We ran r2SCAN+D3(BJ)-ATM on Ag2CuTaTe4 (space group P-42m) (at 6 GPa) and found that its minimum optical phonon frequency ω_min at the Γ point (imaginary modes negative) is 31.89 1/cm, its one-third of the trace of the high-frequency dielectric tensor is 9.546 and its orientationally averaged refractive index in the long-wavelength limit is 3.090.
We ran PET-MAD-S 1.6 (machine-learned potential) on C3 Si2 Zr5 (space group R-3m) and found that its minimum optical phonon frequency ω_min at the Γ point (imaginary modes negative) is 71.10 1/cm.
We ran r²SCAN on CdGeBi2 (space group I-42d) and found that its minimum optical phonon frequency ω_min at the Γ point (imaginary modes negative) is 14.66 1/cm.
When Ag1 Cl5 K4 (space group I4) is calculated with GGA-PBEsol, the minimum optical phonon frequency ω_min at the Γ point (imaginary modes negative) is 39.63 1/cm.
We ran r2SCAN+D3(BJ) on carbon dioxide (CO2) (space group R-3m) (at p = 1.5 GPa) and found that its minimum optical phonon frequency ω_min at the Γ point (imaginary modes negative) is 193.8 1/cm.
When At1 Ca2 O6 Rb1 (space group R-3) is calculated with GGA-PBEsol, the minimum optical phonon frequency ω_min at the Γ point (imaginary modes negative) is 62.76 1/cm, the one-third of the trace of the high-frequency dielectric tensor is 3.695 and the orientationally averaged refractive index in the long-wavelength limit is 1.922.
We ran r²SCAN on Cd2 Mg1 O3 (space group P-3m1) and found that its minimum optical phonon frequency ω_min at the Γ point (imaginary modes negative) is 98.02 1/cm, its mean phonon thermal conductivity κph at a temperature of 300 K is 6.363 W/(m K), its basal-plane (⊥ c) lattice thermal conductivity at T = 300 K is 6.468 W/(m K), its κph ∥ c at 300 K is 6.152 W/(m K) and its orientation-averaged phonon thermal conductivity at 300 K for isotopically pure material is 6.474 W/(m K).
We ran rVV10 on Hf2SnS4TeSe (space group Cm) and found that its minimum optical phonon frequency ω_min at the Γ point (imaginary modes negative) is 37.93 1/cm.
When Ca1 Mg1 Sr1 Te3 (space group C2/c) is calculated with HSE, the minimum optical phonon frequency ω_min at the Γ point (imaginary modes negative) is -76.39 1/cm.
We ran GGA-PBEsol on TiMo2RuN2 (space group Imm2) and found that its minimum optical phonon frequency ω_min at the Γ point (imaginary modes negative) is 103.9 1/cm, its electron-phonon mass enhancement parameter λ is 0.699 and its electron MFP at 300 K is 2.132 nm.
We ran rVV10 on C1 P2 V2 (space group C2/m) and found that its minimum optical phonon frequency ω_min at the Γ point (imaginary modes negative) is 120.2 1/cm.
When TaRh2Al3 (space group P4/mmm) is calculated with HSE, the minimum optical phonon frequency ω_min at the Γ point (imaginary modes negative) is 103.4 1/cm.
When Au1 Ca1 P1 Sr1 (space group F-43m) is calculated with GGA-PBEsol, the minimum optical phonon frequency ω_min at the Γ point (imaginary modes negative) is 78.50 1/cm and the birefringence (ne − no) is 0.000.
When Cd1 Pb1 S3 Se1 Sn2 (space group Pm) is calculated with GGA-PBEsol, the minimum optical phonon frequency ω_min at the Γ point (imaginary modes negative) is 42.20 1/cm.
We ran r²SCAN on BaSr2CaSe4 (space group Cmmm) (+0.75% biaxial strain in the (010) plane) and found that its minimum optical phonon frequency ω_min at the Γ point (imaginary modes negative) is 64.95 1/cm, its one-third of the trace of the high-frequency dielectric tensor is 4.818 and its orientationally averaged refractive index in the long-wavelength limit is 2.195.
We ran r²SCAN on Ca1 Pb1 Se2 (space group P4/mmm) and found that its minimum optical phonon frequency ω_min at the Γ point (imaginary modes negative) is 52.47 1/cm, its mean phonon thermal conductivity κph at a temperature of 300 K is 3.299 W/(m K), its basal-plane (⊥ c) lattice thermal conductivity at T = 300 K is 3.287 W/(m K), its κph ∥ c at 300 K is 3.323 W/(m K) and its orientation-averaged phonon thermal conductivity at 300 K for isotopically pure material is 3.349 W/(m K).